formula  symmetry  system  functional  volume [Å³ per atom]
Ga1 In2 S1  No. 63  -2% (010) biaxial strain  r2SCAN meta-GGA  22
Ge2 Mn1 Pd1 Sr1  No. 119  -  r2SCAN meta-GGA  20
Al1 Gd2 Ni2  No. 71  -  r2SCAN meta-GGA  19
Mg3 Pd1 Pt12  No. 123  -  r2SCAN meta-GGA  15